GGA-PBEsol gives LiCdP [R3̄m] (remark: without LO-TO splitting) a top zone-centre optical mode of 351 cm-1. a dielectric-dependent hybrid + SOC predicts that the La₀.₅Bi₀.₅LuO₃–PbHfO₃ heterointerface, strained to PbHfO₃ (001) (remark: this method failed a lab check: barrier for electrons) has a barrier height for electrons going from La₀.₅Bi₀.₅LuO₃ to PbHfO₃ of -0.590 eV. r²SCAN with HSE06 band edges gives a Sn interstitial (Snᵢ) in rutile stannic oxide (defect formation energy minimized over growth conditions) (remark: further charges may be stable) an E_f(q = +4, EF = E_VBM) of -4.90 eV, an E_f(q = +3, EF = E_VBM) of -2.42 eV, an E_f(q = +1, EF = E_VBM) of 3.02 eV and an E_f(q = 0, EF = E_VBM) of 5.83 eV. r²SCAN predicts that LuNiSi₃ [Cmmm] has a minimum nickel–silicon bond distance d_min of 2.21 Å and a minimum lutetium–silicon bond distance d_min of 2.92 Å. GGA-PBEsol gives SrFe2PAs [I4mm] an electronic density of states near the Fermi level (within about 0.2 eV) of 0.542 states/eV per atom, an arithmetic mean of the Voigt and Reuss shear moduli of 55.36 GPa, an E_Hill of 138.0 GPa, an elastic constant C11 of 213.4 GPa, an elastic constant C12 of 68.37 GPa and an elastic constant C13 of 66.96 GPa. r²SCAN gives Ba2Mg6Zn [C2/m] (remark: metallic, and in good metals electrons carry most of the heat) a B/G of 2.22, a speed of longitudinal sound waves of 3.71 km s⁻¹, a transverse sound velocity of 1.96 km s⁻¹, an average acoustic velocity of 2.20 km s⁻¹, a characteristic Debye temperature Θ of 211 K and a minimum lattice thermal conductivity κ_min of 0.44 W/m-K. r²SCAN gives SrGeSeO6 [P312] a ⟨q_Bader⟩(Sr) of 1.72 e, a ⟨q_Bader⟩(Ge) of 2.54 e, a ⟨q_Bader⟩(Se) of 2.91 e and a ⟨q_Bader⟩(O) of -1.19 e. r²SCAN gives Ca2CrPt7P3 [I-4m2] a C11 of 239 GPa, a C12 of 122 GPa, a C13 of 128 GPa, a C33 of 251 GPa, a C44 of 61.1 GPa and a C66 of 51.6 GPa. r²SCAN gives Ba₂ZrO₃ [Immm] a CIE L* of 56, a CIELAB a* (+ red, − green) of -6, a CIE 1976 b* coordinate of 1 and a C* of 6. r²SCAN+D3(BJ) gives β-diantimony trioxide(001) surface (d_slab = 10.8 Å) an E_vac − E_VBM of 5.4 eV. r²SCAN gives BaCdOS [P6₃mc] an energy separation between the two highest valence bands of 0.00 eV. r²SCAN gives Cs2BaSn2O6 [I4/mmm] a volume per atom of 19 Å3/atom. r²SCAN gives Ta3C [R-3m] a ⟨q_Bader⟩(Ta) of 0.66 e and a ⟨q_Bader⟩(C) of -1.97 e. r²SCAN with HSE06 band edges predicts that a vacant Cu site (Va(Cu)) in La₃CuO₂S₃ [Pnma] (defect formation energy minimized over growth conditions) (remark: further charges may be stable) has an E_f(q = +1, EF = E_VBM) of 1.41 eV, an E_f(q = 0, EF = E_VBM) of 0.85 eV and an E_f(q = -1, EF = E_VBM) of 0.97 eV. r²SCAN gives Ag2ZnGeSe4 [I-4] (remark: without LO-TO splitting) a top zone-centre optical mode of 260 cm-1. r²SCAN predicts that loellingite iron diarsenide (at a temperature of 300 K) has a κ_lat (a axis) of 38 W/m-K, a lattice thermal conductivity along the b axis of 35 W/m-K and a lattice thermal conductivity along [001] of 41 W/m-K.